Simulation summary

With r2SCAN+U, we obtain for KBa2CoO5 in P-1 a unit-cell volume of 315.4 Å³ and a number of formula units Z of 2.